compound; symmetry; method; total magnetic moment per formula unit [μ_B]
KMnTe2; I-4m2; r2SCAN+rVV10; 4.0